Formula & Space group & Case & Functional & Heat of solution of Al [eV] & Heat of solution of Al at saturation [eV] & Change of volume by one atom of Al [Å³] \\
\hline
W2C & Pbcn & dilute Al solute & r2SCAN & 0.29 & 0.62 & -1.3 \\